{"compound": "tetragonal Sc-Zn-Al compound ScZnAl₂", "space_group": "P4/mmm", "method": "r2SCAN meta-GGA", "product λ⟨ω²⟩ of EPC constant and mean square phonon frequency in r2SCAN, with any SOC correction [meV²]": 144, "r2SCAN logarithmically averaged phonon energy ħω_log, with the spin-orbit coupling correction if any [meV]": 23.1}
{"compound": "triclinic In-Ga-Sn compound In₆GaSn", "space_group": "P1̄", "method": "r2SCAN meta-GGA", "bulk modulus B [GPa]": 43}
{"compound": "hexagonal Ba-Ga-Al compound Ba₅GaAl₅", "space_group": "P6̄m2", "method": "r2SCAN meta-GGA", "on-site magnetic moment m_Ga [Bohr magnetons]": 0.32}
{"compound": "triclinic C₁₇H₁₈N₂O₃", "space_group": "P1̄", "method": "r2SCAN + SOC", "bandgap (r2SCAN, SOC included) [eV]": 2.50}
{"compound": "SbNiF6", "space_group": "R-3", "method": "HSE06 hybrid DFT", "maximum local spin moment [Bohr magnetons]": 1.732}
{"compound": "orthorhombic Rh-Cu-Al compound RhCuAl₂", "space_group": "Cmme", "method": "r2SCAN meta-GGA", "bulk modulus B [GPa]": 174}
{"compound": "orthorhombic yttrium ruthenium silicide YRuSi₂", "space_group": "Pnma", "method": "r2SCAN meta-GGA", "interband contribution to ε2 at 0.5 eV": 54, "interband contribution to ε2 at 0.75 eV": 48, "interband contribution to ε2 at 1 eV": 37, "interband contribution to ε2 at 1.25 eV": 33, "interband contribution to ε2 at 1.5 eV": 25, "interband contribution to ε2 at 2 eV": 16}
{"compound": "L21 Co₂ZnGe", "system": "double counting: fixed, bands: r2scan, kelvin: 600", "method": "r2SCAN+DMFT at 600 K with a fixed double counting", "share of the density of states projected onto magnetic ions at the poorer gap edge in dynamical mean-field theory (0 if there is no gap or a wide band sets it) [%]": 0.00}
{"compound": "EuRu2GeAs", "space_group": "I4mm", "method": "r2SCAN meta-GGA", "worst-axis ρ0λ [×10⁻¹⁶ Ω m²]": 20.7, "spin polarization P of the electric current [%]": -18}
{"compound": "cubic calcium zirconium selenide Ca₆ZrSe₈", "space_group": "Fm3̄m", "system": "neutral H in an interstitial position, 30 atoms per supercell", "method": "HSE06 hybrid DFT", "remark": "doubtful", "net spin magnetic moment per cell [Bohr magnetons]": 0.500, "maximum local spin moment [Bohr magnetons]": 0.109}
{"compound": "orthorhombic barium scandium selenide BaSc₂Se₄", "space_group": "Pnma", "method": "r2SCAN+rVV10", "EFG Vzz (Ba) [×10²¹ V/m²]": 5.72, "electric field gradient asymmetry η at the barium nucleus": 0.37, "Ba quadrupolar coupling magnitude [MHz]": 32.7, "maximum barium nuclear quadrupole resonance (NQR) frequency [MHz]": 16.7}
{"compound": "triclinic C₂₄H₄₂As₂Cl₂Pd", "space_group": "P1̄", "method": "HSE06 hybrid DFT", "calculated VBM–CBM gap [eV]": 3.5}
{"compound": "shcherbinaite (vanadium pentoxide)", "system": "evaluated at temperature T = 300 K", "method": "r2SCAN+rVV10", "ω at 50% κph accumulation (100 nm grains) [cm^-1]": 110, "ω at 90% κph accumulation (100 nm grains) [cm^-1]": 435}
{"compound": "tetragonal magnesium indium aluminum telluride MgInAlTe₄", "space_group": "I4̄", "system": "Sn atom occupying an In lattice site", "method": "r2SCAN+rVV10 with HSE06 band edges", "emission FWHM at 300 K for hole capture in charge state 0 [eV]": 0.29}
{"compound": "ScCu2Ga2", "space_group": "Immm", "method": "r2SCAN meta-GGA", "bulk modulus B [GPa]": 107}
{"compound": "L10 PdCd", "method": "r2SCAN meta-GGA", "L* value": 79, "CIE 1976 a* coordinate": 4, "b*": 5, "CIE 1976 a,b chroma": 6}
{"compound": "Pd5Au6Sb", "space_group": "P4/mmm", "method": "r2SCAN meta-GGA", "net spin moment [μB/atom]": 0.0}
{"compound": "monoclinic Cu₂GaSeS₂", "space_group": "Cc", "method": "r2SCAN meta-GGA", "bulk modulus B [GPa]": 80}
{"compound": "monoclinic lanthanum ruthenium iridium bromide La₆RuIr₂Br₃", "space_group": "C2/m", "method": "r2SCAN+rVV10", "interband contribution to ε2 at 3 eV": 11, "interband contribution to ε2 at 5 eV": 7.6}
{"compound": "BaSrZr2O6", "space_group": "Amm2", "system": "-2% biaxial strain in the (100) plane", "method": "DFT (PBEsol)", "calculated VBM–CBM gap [eV]": 3.2}
{"compound": "tetragonal BeCdGe₂As₄", "space_group": "I4̄", "method": "DFT (PBEsol)", "Debye temperature from elastic constants [K]": 316.5}
{"compound": "Fe2Al4Si5O18", "space_group": "Cccm", "method": "r2SCAN+U", "TMF [K]": 2.4, "Weiss temperature [K]": -2.6, "spin-wave bandwidth [meV]": 0.32, "maximum magnon velocity [km/s]": 0.22, "lowest magnon propagation speed [km/s]": 0.02}
{"compound": "Ca3P4", "space_group": "Fdd2", "method": "r2SCAN meta-GGA", "density of states effective mass for electrons [mₑ]": 1.6, "effective density of states at the conduction band edge at 300 K [per cm³]": 5.3e+19, "spacing of the two lowest CBs [eV]": 0.00, "hole effective mass [mₑ]": 1.9, "hole DOS mass mdh [mₑ]": 4.0, "VB effective density of states at 300 K [per cm³]": 2e+20}
{"compound": "tetragonal Pd-Au-Zn compound PdAu₂Zn₃", "space_group": "P4/mmm", "method": "r2SCAN meta-GGA", "elastic stiffness C11 [GPa]": 154, "elastic stiffness C12 [GPa]": 138, "elastic stiffness C13 [GPa]": 136, "elastic stiffness C33 [GPa]": 148, "elastic stiffness C44 [GPa]": 54.8, "elastic stiffness C66 [GPa]": 58.9}